* orthorhombic Co2PdRuSi8 in Pmmm: DFT-PBEsol unit-cell volume 165.4 Å³, number of atoms in the cell 12, volume per atom 13.78 Å³
* orthorhombic AuCsSe in Cmcm: DFT-r2SCAN volume of the unit cell 442.7 Å³, number of formula units Z 4
* tetragonal Au2Si2Yb in I4/mmm: DFT-PBEsol unit cell volume 181.1 Å³, number of atoms in the cell 10
* Zr2Pb2AsS2 in P-3m1: r2SCAN+rVV10 unit-cell volume 175.1 Å³, number of formula units Z 1, volume per atom 25.02 Å³